Simulation summary

| Formula | Symmetry | Case | Functional | Remark | Result |
|---|---|---|---|---|---|
| rhombohedral Cd4 Se3 Te1 | R3m, rhombohedral | substitutional holmium impurity at the cadmium site, at (0, 0, 0.49) on Wyckoff site 3a, growth optimized to form this defect | r2SCAN+rVV10 with HSE06 band edges | - | defect formation energy at the valence band maximum (q = +1) 0.17 eV; defect formation energy at the valence band maximum (q = 0) 1.07 eV |
| monoclinic Au1 Br4 Rb1 | P2₁/c, monoclinic | substitutional barium impurity at the rubidium site, assuming phase equilibrium with the bulk decomposition products | r2SCAN+rVV10 with HSE06 band edges | further charges may be stable | defect formation energy at the valence band maximum (q = +1) -1.09 eV |
| ZrO2 | P42/nmc | Si on Zr's site, in the growth that favours it most | r2SCAN with HSE06 band edges | - | defect formation energy at the valence band maximum (q = +4) -3.24 eV; defect formation energy at the valence band maximum (q = +3) -2.20 eV; defect formation energy at the valence band maximum (q = 0) 1.69 eV; defect formation energy at the valence band maximum (q = -1) 8.13 eV; defect formation energy at the valence band maximum (q = -2) 13.39 eV |
| chalcopyrite AgGaSe₂ | I4̄2d, tetragonal | substitutional cobalt impurity at the gallium site, optimal growth conditions for forming the defect | r2SCAN with HSE06 band edges | - | defect formation energy at the valence band maximum (q = +2) 0.89 eV; defect formation energy at the valence band maximum (q = +1) 0.75 eV; defect formation energy at the valence band maximum (q = 0) 0.49 eV; defect formation energy at the valence band maximum (q = -1) 1.00 eV; defect formation energy at the valence band maximum (q = -2) 3.24 eV |
| ferroelectric SrBi₂Ta₂O₉ | - | substitutional nitrogen impurity at the oxygen site, 8b (0.16 0.32 0.48), allowed μi giving the lowest defect E_form | r2SCAN with HSE06 band edges | further charges may be stable | defect formation energy at the valence band maximum (q = +3) -2.18 eV; defect formation energy at the valence band maximum (q = +2) 0.02 eV; defect formation energy at the valence band maximum (q = +1) 2.13 eV; defect formation energy at the valence band maximum (q = 0) 3.79 eV; defect formation energy at the valence band maximum (q = -1) 5.27 eV |
| tetragonal Ag2 Al1 In1 Se4 | I4̄, tetragonal | silver monovacancy, 2c position, (x, y, z) = (0, 0.5, 0.25), growth chemical potentials minimizing the defect's E_form | r2SCAN+rVV10 with HSE06 band edges | - | defect formation energy at the valence band maximum (q = 0) 0.88 eV; defect formation energy at the valence band maximum (q = -1) 0.97 eV |
| LaYTe3 | Cmcm | Zr on La's site, in the growth that favours it most | r2SCAN+rVV10 with HSE06 band edges | - | defect formation energy at the valence band maximum (q = +1) 0.65 eV; defect formation energy at the valence band maximum (q = 0) 1.19 eV |
| La2ZnPtO6 | P21/c | Eu on La's site, in the growth that favours it most | r2SCAN with HSE06 band edges | - | defect formation energy at the valence band maximum (q = 0) 0.16 eV; defect formation energy at the valence band maximum (q = -1) 2.40 eV |
| trigonal Al1 O6 Sc1 Te1 | P3̄1c, trigonal | substitutional zirconium impurity at the scandium site, optimal growth conditions for forming the defect | r2SCAN with HSE06 band edges | - | defect formation energy at the valence band maximum (q = +1) -2.43 eV; defect formation energy at the valence band maximum (q = -1) 5.97 eV |
| tetragonal Al1 Ga1 Sb2 | I4̄2d, tetragonal | substitutional magnesium impurity at the gallium site, optimal growth conditions for forming the defect | r2SCAN+rVV10 with HSE06 band edges | - | defect formation energy at the valence band maximum (q = 0) 0.86 eV; defect formation energy at the valence band maximum (q = -1) 0.88 eV |
| monoclinic Ba1 F2 O5 Te1 W1 | P2₁/c, monoclinic | oxygen on the fluorine site, 4e position (0.42, 0.03, 0.6), grown under conditions most conducive to this defect | r2SCAN with HSE06 band edges | - | defect formation energy at the valence band maximum (q = 0) 1.56 eV; defect formation energy at the valence band maximum (q = -1) 2.92 eV |
| tetragonal N2 Sr1 Ti1 | P4/nmm, tetragonal | substitutional carbon impurity at the nitrogen site, at (0.75, 0.25, 0) on Wyckoff site 2a, growth optimized to form this defect | r2SCAN with HSE06 band edges | - | defect formation energy at the valence band maximum (q = -1) 2.52 eV |
| orthorhombic B3 F1 Mg5 O9 | Pnma, orthorhombic | oxygen monovacancy, 8d site (0.01, 0.14, 0.81), growth conditions most favorable to the defect | r2SCAN with HSE06 band edges | further charges may be stable | defect formation energy at the valence band maximum (q = +2) -5.13 eV; defect formation energy at the valence band maximum (q = +1) -1.08 eV; defect formation energy at the valence band maximum (q = 0) 2.42 eV; defect formation energy at the valence band maximum (q = -1) 9.30 eV; defect formation energy at the valence band maximum (q = -2) 16.58 eV |
| cubic Ba2 O6 Ti1 Zr1 | Fm3̄m, cubic | substitutional potassium impurity at the barium site, optimal growth conditions for forming the defect | r2SCAN with HSE06 band edges | - | defect formation energy at the valence band maximum (q = +1) 1.32 eV; defect formation energy at the valence band maximum (q = -1) 1.86 eV |
| monoclinic Al2 Ca3 P4 | C2/c, monoclinic | substitutional lanthanum impurity at the calcium site, 8f (0.12, 0.37, 0.97), growth conditions giving the lowest defect formation energy | r2SCAN with HSE06 band edges | further charges may be stable | defect formation energy at the valence band maximum (q = +1) -0.59 eV; defect formation energy at the valence band maximum (q = -1) 2.99 eV; defect formation energy at the valence band maximum (q = -2) 5.19 eV |
| triclinic Ag2 Cd1 Ga2 S8 Zn3 | P1, triclinic | substitutional cobalt impurity at the zinc site, at (0.99, 0.5, 0.76) on Wyckoff site 1a, growth optimized to form this defect | r2SCAN with HSE06 band edges | - | defect formation energy at the valence band maximum (q = +1) -0.31 eV; defect formation energy at the valence band maximum (q = 0) -0.01 eV; defect formation energy at the valence band maximum (q = -1) 2.46 eV |
| rhombohedral In6 Mo1 O12 | R3̄, rhombohedral | interstitial hydrogen atom, optimal growth conditions for forming the defect | r2SCAN with HSE06 band edges | further charges may be stable | defect formation energy at the valence band maximum (q = +1) -2.45 eV |
| cubic Ba4 Na1 O12 Sb3 | Im3̄m, cubic | antimony on the sodium site, optimal growth conditions for forming the defect | r2SCAN with HSE06 band edges | further charges may be stable | defect formation energy at the valence band maximum (q = +4) -8.61 eV; defect formation energy at the valence band maximum (q = +3) -6.76 eV; defect formation energy at the valence band maximum (q = +2) -5.14 eV |
| tetragonal Bi2 Cl1 Er1 O4 | P4/mmm, tetragonal | substitutional tin impurity at the bismuth site, optimal growth conditions for forming the defect | r2SCAN with HSE06 band edges | - | defect formation energy at the valence band maximum (q = 0) 1.23 eV; defect formation energy at the valence band maximum (q = -1) 2.96 eV |
| h-YInO₃ | - | yttrium monovacancy, 4b site (1/3, 2/3, 0.04), under the growth conditions most favorable for the defect | r2SCAN with HSE06 band edges | - | defect formation energy at the valence band maximum (q = +3) 4.46 eV; defect formation energy at the valence band maximum (q = +2) 5.04 eV; defect formation energy at the valence band maximum (q = +1) 5.76 eV; defect formation energy at the valence band maximum (q = -2) 9.41 eV; defect formation energy at the valence band maximum (q = -3) 11.20 eV |
| tetragonal Cd2 O1 Se1 | I4̄2d, tetragonal | substitutional cobalt impurity at the cadmium site, optimal growth conditions for forming the defect | r2SCAN with HSE06 band edges | - | defect formation energy at the valence band maximum (q = +2) 0.33 eV; defect formation energy at the valence band maximum (q = +1) -0.13 eV; defect formation energy at the valence band maximum (q = 0) 0.49 eV |
| monoclinic Ca2 O8 Zr3 | C2/m, monoclinic | substitutional nitrogen impurity at the oxygen site, Wyckoff position 4i (0.1, 0, 0.41), at the chemical potential limit that most favours the defect | r2SCAN with HSE06 band edges | - | defect formation energy at the valence band maximum (q = +3) -0.60 eV; defect formation energy at the valence band maximum (q = 0) 2.18 eV; defect formation energy at the valence band maximum (q = -1) 4.26 eV |
| trigonal Ga2 Mg2 S4 Se1 | P3̄m1, trigonal | substitutional zinc impurity at the gallium site, optimal growth conditions for forming the defect | r2SCAN+rVV10 with HSE06 band edges | - | defect formation energy at the valence band maximum (q = 0) 0.32 eV; defect formation energy at the valence band maximum (q = -1) 0.48 eV |
| rhombohedral O2 Rb1 Y1 | R3̄m, rhombohedral | substitutional carbon impurity at the oxygen site, optimal growth conditions for forming the defect | r2SCAN with HSE06 band edges | further charges may be stable | defect formation energy at the valence band maximum (q = -2) 12.46 eV |
| monoclinic Cd2 Te3 Zn1 | Cc, monoclinic | tellurium on the zinc site, optimal growth conditions for forming the defect | r2SCAN+rVV10 with HSE06 band edges | - | defect formation energy at the valence band maximum (q = +2) 1.05 eV; defect formation energy at the valence band maximum (q = +1) 1.17 eV; defect formation energy at the valence band maximum (q = 0) 1.73 eV; defect formation energy at the valence band maximum (q = -1) 3.04 eV; defect formation energy at the valence band maximum (q = -2) 4.42 eV |
| monoclinic Cu1 In1 S1 Se1 | Cc, monoclinic | sulfur monovacancy, optimal growth conditions for forming the defect | r2SCAN with HSE06 band edges | - | defect formation energy at the valence band maximum (q = 0) 1.36 eV; defect formation energy at the valence band maximum (q = -1) 2.79 eV; defect formation energy at the valence band maximum (q = -2) 4.32 eV |
| cubic inverse perovskite Ca₃GeO | - | germanium monovacancy, optimal growth conditions for forming the defect | r2SCAN with HSE06 band edges | further charges may be stable | defect formation energy at the valence band maximum (q = +3) 1.68 eV; defect formation energy at the valence band maximum (q = +2) 1.05 eV; defect formation energy at the valence band maximum (q = +1) 1.53 eV; defect formation energy at the valence band maximum (q = 0) 2.01 eV |
| orthorhombic Ca1 O4 Sc2 | Cmcm, orthorhombic | substitutional nitrogen impurity at the oxygen site, at (0, 0, 0) on Wyckoff site 4a, growth optimized to form this defect | r2SCAN with HSE06 band edges | further charges may be stable | defect formation energy at the valence band maximum (q = 0) 2.01 eV; defect formation energy at the valence band maximum (q = -1) 3.82 eV |
| two-layer pseudowollastonite (CaSiO₃) | - | substitutional nitrogen impurity at the oxygen site, 8f (0.11, 0.31, 0.75), growth conditions giving the lowest defect formation energy | r2SCAN with HSE06 band edges | further charges may be stable | defect formation energy at the valence band maximum (q = 0) 2.44 eV; defect formation energy at the valence band maximum (q = -1) 4.71 eV |
| Zn5Se4S | R3m | interstitial H, in the growth that favours it most | r2SCAN with HSE06 band edges | - | defect formation energy at the valence band maximum (q = +1) 0.75 eV; defect formation energy at the valence band maximum (q = 0) 2.88 eV; defect formation energy at the valence band maximum (q = -1) 3.84 eV |
| GeO | Pca21 | Li on Ge's site, in the growth that favours it most | r2SCAN+rVV10 with HSE06 band edges | - | defect formation energy at the valence band maximum (q = 0) 1.20 eV; defect formation energy at the valence band maximum (q = -1) 1.34 eV |
| monoclinic Ag1 Ba1 Sc1 Se3 | P2₁/m, monoclinic | substitutional fluorine impurity at the selenium site, 2e position (0.54, 0.25, 0.36), grown under conditions most conducive to this defect | r2SCAN+rVV10 with HSE06 band edges | - | defect formation energy at the valence band maximum (q = +1) 0.86 eV; defect formation energy at the valence band maximum (q = 0) 2.25 eV |